DFT results

formula & symmetry & theory & remark & result \\
\hline
Cd$_4$S$_3$Se & Pmmm, No. 47 & DFT-PBEsol & - & cell volume (8 atoms) 163.2 Å³ \\
monoclinic rubidium tantalate & C2/m, No. 12 & DFT (r2SCAN) & - & cell volume 666.8 Å³; number of atoms in the cell 40; volume per atom 16.67 Å³ \\
B20 chromium monosilicide & - & PET-OMat-S (machine-learned potential) & - & cell volume (Z = 4) 96.59 Å³ \\
Pb$_4$HgS$_5$ & I4/mmm, No. 139 & DFT-PBEsol & - & cell volume 496.8 Å³; number of formula units Z 2 \\
RbAuUSe$_3$ & Cmcm, No. 63 & r2SCAN+rVV10 & - & cell volume (Z = 4) 672.2 Å³; volume per atom 28.01 Å³ \\
PbH2 & Fm-3m & DFT (r2SCAN) & - & cell volume 176.6 Å³; number of formula units Z 4 \\
YZnPO & R-3m, No. 166 & DFT (r2SCAN) & - & cell volume (hexagonal axes, 24 atoms) 394.0 Å³ \\
La3Al & Pm-3m & PBE+D3(BJ) & - & cell volume 117.3 Å³; number of atoms in the cell 4 \\
PbWF$_6$ & P312, No. 149 & PET-MAD-S 1.6 (machine-learned potential) & - & cell volume 136.3 Å³; number of atoms in the cell 8 \\
ZnScAlSeTe3 & P1 & DFT-PBEsol & - & cell volume (Z = 1) 210.4 Å³ \\
HfTaSe4 & P3m1 & r2SCAN+rVV10 & - & cell volume (Z = 1) 143.9 Å³; volume per atom 23.99 Å³ \\
Zn5SSe2Te2 & Cm & Stillinger-Weber (force field) & - & cell volume 490.5 Å³; number of formula units Z 2 \\
AuBiSb & C2, No. 5 & DFT (r2SCAN) & - & cell volume 350.0 Å³; number of atoms in the cell 12; volume per atom 29.17 Å³ \\
Ta$_3$Cr$_3$N$_4$ & P4mm, No. 99 & DFT-PBEsol & doubtful & cell volume 103.5 Å³; number of formula units Z 1 \\
Li$_3$TcO$_4$ & Pmmn, No. 59 & DFT (r2SCAN) & - & cell volume (Z = 2) 162.1 Å³ \\
SnSi & Pmma, No. 51 & PET-OMat-S (machine-learned potential) & - & cell volume 220.6 Å³; number of atoms in the cell 8 \\
HfMo2Si2C5 & P3m1 & vdW-DF-cx & - & cell volume 124.2 Å³; number of atoms in the cell 10 \\
Ni$_9$Bi & P4/mmm, No. 123 & DFT (r2SCAN) & - & cell volume 265.2 Å³; number of formula units Z 2 \\
SrLaScO$_4$ & I4mm, No. 107 & DFT-PBEsol & - & cell volume (Z = 2) 200.3 Å³ \\
Ca2AuZn2P3 & P63/mmc & DFT (r2SCAN) & - & cell volume 318.6 Å³; number of atoms in the cell 16 \\
Ti$_5$Si$_3$ (pentatitanium trisilicide) & I4/mcm, No. 140 & DFT-PBEsol & - & cell volume (32 atoms) 474.6 Å³ \\
CrF$_2$ (chromium difluoride) & P2$_1$/c, No. 14 & DFT-PBEsol & - & cell volume (Z = 2) 77.56 Å³ \\
MgMn2F6 & R-3 & PET-OMat-S (machine-learned potential) & - & cell volume (hexagonal axes) 432.4 Å³; number of atoms in the cell 27 \\
MgAu$_5$ & P-62m, No. 189 & HSEsol & - & cell volume 101.8 Å³; number of atoms in the cell 6 \\
Sr3Cd2P4 & C2/m & DFT-PBEsol & - & cell volume (18 atoms) 430.4 Å³ \\
YGa$_6$AlN$_8$ & P-42m, No. 111 & PET-OMAD-S (machine-learned potential) & - & cell volume 191.6 Å³; number of formula units Z 1 \\
Cd2ZnS2Te & Imm2 & DFT (r2SCAN) & - & cell volume 315.8 Å³; number of formula units Z 2 \\
LiZrPtGa & F-43m, No. 216 & DFT (r2SCAN) & - & cell volume 251.2 Å³; number of atoms in the cell 16 \\
CaLa$_2$CoBi & Imma, No. 74 & DFT (r2SCAN) & - & cell volume (20 atoms) 587.7 Å³ \\
GdGa$_3$(BO$_3$)$_4$ (gadolinium gallium borate) & R32, No. 155 & DFT (r2SCAN) & - & cell volume (hexagonal axes, 60 atoms) 579.6 Å³; volume per atom 9.660 Å³ \\
Pb4CdSeS2Te2 & C2/m & hybrid DFT (HSE06) & - & cell volume (40 atoms) 1152 Å³ \\
InGaBAlP$_4$ & Pm, No. 6 & PET-MAD-S 1.6 (machine-learned potential) & - & cell volume (16 atoms) 306.1 Å³ \\